| compound | space group | theory | result |
|---|---|---|---|
| Ga4InSb5 | #119 | hybrid DFT (HSE06) | cell volume 602.2 Å³; number of formula units Z 2 |
| Co2MnSn | Fm-3m | DFT (PBEsol) | cell volume (16 atoms) 205.4 Å³ |
| TbCo4B4 | P42/nmc | DFT (PBE) | cell volume (18 atoms) 175.3 Å³ |
| ilmenite-type SnZnO3 | - | DFT (r2SCAN) | cell volume (hexagonal axes, Z = 6) 340.8 Å³ |
| ScAs3Se6 | C2/m | r²SCAN+rVV10 | cell volume (Z = 4) 980.4 Å³ |
| AlSrGeF | #129 | DFT (r2SCAN) | cell volume (8 atoms) 158.5 Å³ |
| Pt2Ba3O7 | #9 | r²SCAN+rVV10 | cell volume (96 atoms) 1528 Å³; volume per atom 15.92 Å³ |
| Pb2SSe | #160 | DFT (PBE) | cell volume (hexagonal axes) 446.8 Å³; number of formula units Z 3 |
| rock-salt VN | Fm-3m | DFT (PBEsol) | cell volume 68.22 Å³; number of atoms in the cell 8 |
| GaInMn3As4 | #156 | r²SCAN+rVV10 | cell volume 196.9 Å³; number of atoms in the cell 9 |
| OsBiO4 | #13 | DFT (r2SCAN) | cell volume 156.5 Å³; number of formula units Z 2; volume per atom 13.04 Å³ |
| Zn3RhPt2Zr3 | #189 | DFT (r2SCAN) | cell volume (Z = 1) 154.0 Å³ |
| Nb3Al | P4/mmm | DFT (PBEsol) | cell volume (4 atoms) 68.08 Å³ |
| baddeleyite-type TiO2 | - | DFT (r2SCAN) | cell volume (12 atoms) 116.4 Å³ |
| CuAgIn2Se4 | I-4 | rev-vdW-DF2 | cell volume (16 atoms) 424.9 Å³ |
| orthorhombic ZnSiN2 | #33 | DFT (r2SCAN) | cell volume 164.3 Å³; number of formula units Z 4 |